First-principles data

## BaHgIn3 (space group I4mm)
r²SCAN results
electrons per atom (filled shells, In 5p): 2.4
band centre from the Fermi level (filled shells, In 5p): -2.76 eV

## LaCoPN (space group P4/nmm)
r²SCAN results
magnetisation: 0.11 T
spin polarisation at Fermi level: 21 %

## Sn3SeS5 (space group P3m1)
HSE06+D3(BJ) results
lowest optical phonon at the zone centre (negative if imaginary): 26.49 cm⁻¹

## ZrTiVSe6 (space group Cm)
r²SCAN+D3(BJ)-ATM results
net moment: 0.14 μB/atom

## hexagonal Zr3RhIrIn3 (space group P-6)
r²SCAN results
states at the Fermi level: 0.34 per eV per atom

## orthorhombic Ir2NiCuAl4 (space group Cmmm)
r²SCAN results
phonon-limited resistivity at 300 K: 9.3 μΩ cm

## orthorhombic La3GaTe6 (space group Cmc2_1)
r²SCAN+rVV10 results
mean electron mass: 0.69 m_e

## orthorhombic Ba3UTe7 (space group Imm2)
r²SCAN+rVV10 results
states at the Fermi level: 0.043 per eV per atom

## monoclinic Y3Sc2S7 (space group Cm)
r²SCAN results
mean Bader basin volume (Y): 14.5 Å³
mean Bader basin volume (Sc): 10.4 Å³
mean Bader basin volume (S): 27.3 Å³

## post-perovskite MgGeO3, lithium atom occupying a magnesium lattice site
r²SCAN with HSE06 band edges results
remark: further charges may be stable
zero phonon line (electron capture at charge 0): 3.39 eV
relaxation energy (electron capture at charge 0): 1.43 eV
mean phonon energy (electron capture at charge 0): 70 meV
lower bound on the Huang Rhys factor (electron capture at charge 0): 20.3
classical barrier to nonradiative capture (electron capture at charge 0): 0.67 eV
emission peak if radiative (electron capture at charge 0): 1.96 eV

## orthorhombic Ti3Ga5 (space group Pmmm)
r²SCAN results
elastic constant (C11): 212 GPa
elastic constant (C12): 78.1 GPa
elastic constant (C13): 77.6 GPa
elastic constant (C22): 205 GPa
elastic constant (C23): 68.0 GPa
elastic constant (C33): 196 GPa

## tetragonal WPtAg (space group P4/nmm)
r²SCAN+D3(BJ)-ATM+SOC results
volume: 15.9 Å³/atom

## rhombohedral GeAs2Te4 (space group R-3m), atomically thin sheet, 2-layer
LDA results
cleavage energy: 0.30 J/m2

## trigonal SrYPd2Ga2 (space group P-3m1)
r²SCAN results
resistivity times mean free path along worst axis: 26.8 ×10⁻¹⁶ Ω m²

## tetragonal K2Ce(PO4)2 (space group I4_1/amd)
r²SCAN results
mean Bader basin volume (K): 21.4 Å³
mean Bader basin volume (Ce): 14.9 Å³
mean Bader basin volume (P): 2.8 Å³
mean Bader basin volume (O): 16.7 Å³

## TaMoSb (space group P4/nmm)
r²SCAN+rVV10 results
states at the Fermi level per eV per atom of its element (Ta 5d): 0.36
states at the Fermi level per eV per atom of its element (Mo 4d): 0.78
states at the Fermi level per eV per atom of its element (Sb 5s): 0.069
states at the Fermi level per eV per atom of its element (Sb 5p): 0.34

## triclinic IBr3 (space group P-1)
HSE06+D3 results
lowest optical phonon at the zone centre (negative if imaginary): 30.55 cm⁻¹

## orthorhombic HgZn3S4(010) surface (space group Pmn2_1)
r²SCAN+rVV10 results
surface ionization energy: 6.11 eV

## monoclinic Mg3Zn3SnO8 (space group C2/m)
HSE results
mean electron mass: 0.28 m_e

## monoclinic Zn2Ti3O8 (space group C2/m)
r²SCAN results
nearest neighbours (Ti–O): 1.90 Å
nearest neighbours (Zn–O): 1.95 Å

## tetragonal BaAuZnGe2 (space group I4mm)
GGA-PBEsol results
lowest optical phonon at the zone centre (negative if imaginary): 56.34 cm⁻¹
resistivity from phonons at 300 K (in the basal plane): 23.76 μΩ cm
resistivity from phonons at 300 K (along c): 23.21 μΩ cm
electron-phonon coupling constant λ: 0.375
electrons' mean free path at 300 K: 9.976 nm

## monoclinic Mg3CrBr8 (space group C2/m)
r²SCAN+U+rVV10 results
Curie Weiss temperature: 2.3 K

## orthorhombic BeHg3SeTe3 (space group Amm2), at p = 1 GPa
r²SCAN results
lattice constant a: 4.368 Å
lattice constant b: 8.772 Å
lattice constant c: 12.48 Å
density: 7.450 g/cm³
mean distance to the nearest neighbour: 2.564 Å
shortest distance from Be to its first shell of neighbours: 2.444 Å

## double perovskite Ba2SmSbO6
HSE results
remark: 4f levels left out
theoretical band gap: 5.71 eV